First-principles data

Crystal & Symmetry & Theory & Result \\
\hline
AsCaClSr & R3m & r2SCAN & volume of the conventional unit cell (hexagonal axes, Z = 3) 348.8 Å³ \\
Tl3CuF6 & C2/m & r2SCAN & volume of the conventional unit cell (20 atoms) 344.2 Å³ \\